According to DFT (LDA), Ti2MoRh (Pm-3m) has a calculated E_gap of 0.00 eV.
According to r2SCANh, LiPbF5 (C2/c) has a calculated E_gap of 4.87 eV.
At the HSE06+D3 level, ZrI2Br (Amm2) shows a calculated E_gap of 1.03 eV.
At the DFT (LDA) level, KNa4CuO2Se (P4/mmm) (uniaxially strained by +1.5% along [001]) shows a calculated E_gap of 1.59 eV.